According to HISS, a (112̄0)-oriented surface of InBiTe₂ (space group No. 160) (slab thickness = 11.0 Å) has a surface ionization energy of 4.71 eV.
At the r²SCAN+U level, Ag₄CoF₇ (space group No. 2) shows a net magnetic moment of 0.00 μB/atom.
At the r2SCAN level, CaPtGa₆ (space group No. 123) (-0.5% equibiaxial strain in (001)) shows a density of states within about 0.2 eV of the Fermi level of 0.270 states/eV per atom.
According to HSE06+SOC, monoclinic SiAs (space group C2/m) has a undoped Seebeck coefficient with scattering by density of states (900 K) of 94 μV/K.